{"formula": "Pt3BBi", "sg": "C2/m", "xc": "hybrid DFT (HSE06)", "theoretical band gap in the presence of spin-orbit coupling [eV]": 0.00}
{"formula": "Ir₄MgSn₆", "sg": "I-42m", "xc": "DFT (r2SCAN)", "theoretical band gap in the presence of spin-orbit coupling [eV]": 0.00}
{"formula": "Sn(S₀.₈₇₀₅Te₀.₁₂₉₅)₂", "sg": "P-3m1", "case": "disordered solid solution", "xc": "hybrid DFT (HSE06)", "theoretical band gap in the presence of spin-orbit coupling [eV]": 1.42}
{"formula": "BiCuYb", "sg": "P6₃/mmc", "xc": "hybrid DFT (HSE06)", "theoretical band gap in the presence of spin-orbit coupling [eV]": 0.00}